Simulation summary

r²SCAN+rVV10 gives orthorhombic O1 Sn1 (Pmn2_1) ((001)-plane biaxial strain: +2%) (remark: without LO-TO splitting) a highest phonon wavenumber at q = 0 (without LO–TO splitting) of 520 cm⁻¹. r²SCAN gives tetragonal Ag1 F4 La1 (P4/mmm) (remark: doubtful) a reciprocal of the direction-averaged inverse hole effective mass of 7.111 m0. LDA (VWN) gives tetragonal C1 Cr1 Fe2 Sn1 (P4/mmm) ((001)-plane biaxial strain: +2%) a DOS near EF (about ±0.2 eV) of 0.963 states/eV per atom, a spin polarisation of the electronic states near the Fermi level of -11.55 % and a maximum site-projected spin moment of 1.117 μB. r²SCAN predicts that tetragonal Au2 Ca3 Sn1 (P4/mmm) has an absorption cross section per particle volume (C_abs/V) for a small sphere immersed in water, 400 to 700 nm of 34 μm²/μm³ and an absorption cross section per particle volume (C_abs/V) for a small sphere immersed in water, 700 to 1350 nm of 3.8 μm²/μm³. r²SCAN+rVV10 with HSE06 band edges predicts that F-43m InP(110) on C2/m MgV2O6(001) has a band offset VBM(InP) − VBM(MgV2O6) of 2.24 eV and a band offset CBM(InP) − CBM(MgV2O6) of -0.36 eV. r²SCAN predicts that hexagonal As1 Cr1 Ti1 (P-62m) has an ωp of 1.96 eV, a root mean square (RMS) electron velocity on the Fermi surface of 1.76 ×10⁵ m/s, a resistivity–mean free path product (ρλ) of 26.7 ×10⁻¹⁶ Ω m², a smallest intraband plasma frequency of 1.57 eV, a maximum Drude plasma frequency of 2.56 eV and a resistivity × MFP along the best axis of 16.7 ×10⁻¹⁶ Ω m². LDA predicts that Mo at the Ge position (MoGe) in half-Heusler TiPtGe (F-43m) (with 25% molybdenum) (remark: doubtful: the moment doesn't fit the electron count, so bands are partly filled on this k-mesh) has a total magnetization of the cell of 0.632 μB and a maximum site-projected spin moment of 0.327 μB. OFR2 gives a neutral In vacancy in InAl3P3As (Cm) (48-atom cell) (remark: doubtful: the moment doesn't fit the electron count, so bands are partly filled on this k-mesh) a computed largest spacing between adjacent energy levels near the Fermi level of 1.134 eV and a computed HOMO-LUMO gap of 0.000 eV. r²SCAN+rVV10 with HSE06 band edges gives interstitial As in Ga4Sb3As (I-42m) an E(1+/1−) - E_VBM of 0.47 eV and an E_CBM - E(1+/1−) of 0.40 eV. r²SCAN predicts that the monoclinic Mn2 Mo1 P12 (001) surface (C2/c) (outermost layer P, subsurface Mn) has a work function of 4.9 eV. r²SCAN+rVV10 gives trigonal In2 Mg2 S4 Se1 (P-3m1) an elastic stiffness C11 of 94.3 GPa, an elastic stiffness C12 of 38.5 GPa, an elastic stiffness C13 of 19.5 GPa, an elastic stiffness C33 of 58.7 GPa, an elastic stiffness C44 of 13.2 GPa and an elastic stiffness C14 of 4.1 GPa. r²SCAN predicts that La in place of Ni at the interface of NiGe(101) on Ge(111) (1.79×10¹⁴ per cm²) (remark: another sort of site lies lower; a lone dopant may differ; an idealized interface; this method failed its lab check) has an interfacial interstitial energy relative to the main interface site of -0.43 eV, a relative energy of the impurity substituting for Ni at the interface, referenced to the main interface site of 0.75 eV, a relative energy (Ni site in the 2nd atomic layer of NiGe vs. main interface site) of 0.00 eV, a relative energy (Ge site in bulk-like NiGe vs. main interface site) of 1.91 eV and a relative energy (Ni site in bulk-like NiGe vs. main interface site) of 3.30 eV.